Calculated properties

Q: What does r2SCAN give for BaIrAl3 (Pm-3m)?
A: The plasma frequency is 2.61 eV, the rms Fermi velocity is 5.90 ×10⁵ m/s and the resistivity times mean free path is 43.5 ×10⁻¹⁶ Ω m².

Q: What does r2SCAN give for Mg6IrAg5 (Immm)?
A: The plasma frequency is 5.76 eV, the rms Fermi velocity is 8.23 ×10⁵ m/s, the resistivity times mean free path is 12.9 ×10⁻¹⁶ Ω m², the lowest plasma frequency is 5.30 eV, the highest plasma frequency is 6.04 eV and the resistivity times mean free path along best axis is 11.7 ×10⁻¹⁶ Ω m².

Q: What does r2SCAN give for Sc3CBi (Cmmm)?
A: The plasma frequency is 2.52 eV, the rms Fermi velocity is 3.04 ×10⁵ m/s, the resistivity times mean free path is 25.1 ×10⁻¹⁶ Ω m², the lowest plasma frequency is 1.98 eV, the highest plasma frequency is 2.94 eV and the resistivity times mean free path along best axis is 19.6 ×10⁻¹⁶ Ω m².

Task: estimate the r2SCAN result for Ca2Al3 (Fdd2).
Answer: plasma frequency 2.82 eV, rms Fermi velocity 4.02 ×10⁵ m/s, resistivity times mean free path 27.4 ×10⁻¹⁶ Ω m², lowest plasma frequency 2.13 eV, highest plasma frequency 3.50 eV and resistivity times mean free path along best axis 20.0 ×10⁻¹⁶ Ω m²

Task: estimate the r2SCAN result for Sc2SnN (R-3m).
Answer: plasma frequency 3.82 eV, rms Fermi velocity 5.93 ×10⁵ m/s, resistivity times mean free path 20.9 ×10⁻¹⁶ Ω m², lowest plasma frequency 1.87 eV, highest plasma frequency 4.48 eV and resistivity times mean free path along best axis 15.5 ×10⁻¹⁶ Ω m²

Q: What does r2SCAN give for MnNi2AuN (P4/mmm)?
A: The plasma frequency is 2.90 eV, the rms Fermi velocity is 3.02 ×10⁵ m/s, the resistivity times mean free path is 19.0 ×10⁻¹⁶ Ω m², the lowest plasma frequency is 1.89 eV, the highest plasma frequency is 3.30 eV and the resistivity times mean free path along best axis is 15.4 ×10⁻¹⁶ Ω m².

Q: What does r2SCAN give for CaAuAl4 (Cmcm)?
A: The plasma frequency is 4.65 eV, the rms Fermi velocity is 7.77 ×10⁵ m/s, the resistivity times mean free path is 19.2 ×10⁻¹⁶ Ω m², the lowest plasma frequency is 3.13 eV, the highest plasma frequency is 5.64 eV and the resistivity times mean free path along best axis is 14.3 ×10⁻¹⁶ Ω m².

Task: estimate the r2SCAN result for Sr2Pd3Ga4Al (P-4m2).
Answer: plasma frequency 4.73 eV, rms Fermi velocity 5.68 ×10⁵ m/s, resistivity times mean free path 13.0 ×10⁻¹⁶ Ω m², lowest plasma frequency 3.06 eV, highest plasma frequency 5.38 eV and resistivity times mean free path along best axis 10.2 ×10⁻¹⁶ Ω m²